r²SCAN+D3(BJ) run on CaN2Cl2 (C2/m) finished: lowest zone-center optical phonon frequency (negative if imaginary) = 34.68 cm-1
DFT-HSE06 run on Pb2CdS2Se (P1), (010) surface, 8.4 Å film finished: surface energy σ = 0.24 J m⁻²